{"formula": "RhCu2Al4", "sg": "Cmmm", "xc": "PET-OMAD-S (machine-learned potential)", "lowest ω_opt(Γ) (< 0 if imaginary) [cm⁻¹]": 87.27, "directionally averaged linear coefficient of thermal expansion (CTE) at 300 K [×10⁻⁶ K⁻¹]": 13.59, "macroscopic Grüneisen parameter at 300 K": 1.932, "CP(T = 300 K) [J/(mol K)]": 161.70, "entropy at 298.15 K [J/(mol K)]": 190.82}
{"formula": "SnP3", "sg": "#166", "case": "element: Sn", "xc": "r²SCAN+rVV10, harmonic", "r2SCAN ratio of the top to the bottom of the first phonon gap (1 if gapless)": 1.36, "zero-point energy EZP from r2SCAN phonons [meV per atom]": 43.0, "r2SCAN phonon entropy Sph(298 K) [J/(mol K)]": 112.4, "mean vibration frequency of tin atoms with the r²SCAN meta-GGA [cm⁻¹]": 110, "r²SCAN average force constant of tin [N/m]": 104, "1D u_rms(Sn) at 0 K (r2SCAN) [Å]": 0.039}
{"formula": "Ga3OsY2", "sg": "#194", "xc": "r²SCAN+DMFT at 600 K with a fixed double counting", "relative DMFT spectral weight of the magnetic ions at the poorer gap edge (taken as 0 for no gap or a gap set by a wide band) [%]": 0.00, "electronic heat capacity coefficient by DMFT [mJ/(mol K²)]": 4.92}
{"formula": "Cr3CoIr12", "sg": "P4/mmm", "xc": "DFT (r2SCAN)", "energy above hull (E_hull) [meV per atom]": 18, "cohesive energy (E_coh) [eV per atom]": 6.47, "density of states at the Fermi level [per eV per atom]": 0.87, "Sommerfeld constant without mass enhancement [mJ/(mol K²)]": 32.6, "calculated density [g/cm³]": 19.06, "formation energy with SOC [eV per atom]": -0.178}
{"formula": "Al2HfVN4", "sg": "R3m", "xc": "PBEsol+DMFT", "electronic specific-heat coefficient γ [mJ/(mol K²)]": 6.272}
{"formula": "AgYOTe", "sg": "#129", "xc": "DFT (r2SCAN)", "vibrational entropy S_vib at T = 50 K [J/(mol K)]": 22.4, "vibrational entropy S_vib at T = 100 K [J/(mol K)]": 57.6, "vibrational entropy S_vib at T = 200 K [J/(mol K)]": 108.4, "vibrational entropy S_vib at T = 298 K [J/(mol K)]": 143.2, "vibrational entropy S_vib at T = 600 K [J/(mol K)]": 209.6, "vibrational entropy S_vib at T = 1000 K [J/(mol K)]": 259.6}
{"formula": "ZnNi2O3(O2)", "sg": "Pmmn", "xc": "r²SCAN+U+rVV10", "energy above hull (E_hull) [meV per atom]": 325, "density of states at the Fermi level [per eV per atom]": 0.14, "Sommerfeld constant without mass enhancement [mJ/(mol K²)]": 2.64, "calculated density [g/cm³]": 3.96}
{"formula": "SrMnIrO6", "sg": "P312", "xc": "r²SCAN+U", "isochoric heat capacity CV at T = 50 K [J/(mol K)]": 27.9, "isochoric heat capacity CV at T = 100 K [J/(mol K)]": 67.5, "isochoric heat capacity CV at T = 200 K [J/(mol K)]": 129.6, "isochoric heat capacity CV at T = 298 K [J/(mol K)]": 167.4, "isochoric heat capacity CV at T = 600 K [J/(mol K)]": 206.1, "isochoric heat capacity CV at T = 1000 K [J/(mol K)]": 217.8}
{"formula": "Sr3SbBO3", "sg": "#194", "xc": "DFT (r2SCAN)", "vibrational entropy S_vib at T = 50 K [J/(mol K)]": 23.2, "vibrational entropy S_vib at T = 100 K [J/(mol K)]": 76.0, "vibrational entropy S_vib at T = 200 K [J/(mol K)]": 160.0, "vibrational entropy S_vib at T = 298 K [J/(mol K)]": 220.0, "vibrational entropy S_vib at T = 600 K [J/(mol K)]": 339.2, "vibrational entropy S_vib at T = 1000 K [J/(mol K)]": 435.2}
{"formula": "SrGeS2", "sg": "#6", "xc": "DFT (r2SCAN)", "vibrational entropy S_vib at T = 50 K [J/(mol K)]": 14.8, "vibrational entropy S_vib at T = 100 K [J/(mol K)]": 47.2, "vibrational entropy S_vib at T = 200 K [J/(mol K)]": 100.0, "vibrational entropy S_vib at T = 298 K [J/(mol K)]": 136.0, "vibrational entropy S_vib at T = 600 K [J/(mol K)]": 203.2, "vibrational entropy S_vib at T = 1000 K [J/(mol K)]": 254.0}
{"formula": "Fe2Se3", "sg": "#167", "xc": "PBEsol+DMFT", "electronic specific-heat coefficient γ [mJ/(mol K²)]": 7.060}
{"formula": "PdSnBi", "sg": "F-43m", "xc": "r²SCAN+rVV10", "energy above hull (E_hull) [meV per atom]": 125, "cohesive energy (E_coh) [eV per atom]": 3.72, "density of states at the Fermi level [per eV per atom]": 0.63, "Sommerfeld constant without mass enhancement [mJ/(mol K²)]": 4.44, "calculated density [g/cm³]": 9.87, "formation energy with SOC [eV per atom]": -0.201}
{"formula": "Nb2C", "sg": "P-3m1", "case": "-1.2% uniaxial strain along [0001]", "xc": "PBEsol+DMFT", "electronic specific-heat coefficient γ [mJ/(mol K²)]": 3.222, "expt.": "unstrained NbC0.5 (alloy, orthorhombic): Sommerfeld coefficient 0.839 mJ/(mol K²)"}
{"formula": "TiYO", "sg": "#129", "case": "lattice fixed to that of ScTiO", "xc": "PBEsol+DMFT", "electronic specific-heat coefficient γ [mJ/(mol K²)]": 6.999}
{"formula": "Ru5Cr", "sg": "#38", "xc": "DFT (r2SCAN)", "energy above hull (E_hull) [meV per atom]": 41, "cohesive energy (E_coh) [eV per atom]": 5.79, "density of states at the Fermi level [per eV per atom]": 0.87, "Sommerfeld constant without mass enhancement [mJ/(mol K²)]": 12.36, "calculated density [g/cm³]": 11.53}
{"formula": "W6NbTa", "sg": "#123", "xc": "PBEsol+DMFT", "electronic specific-heat coefficient γ [mJ/(mol K²)]": 7.480}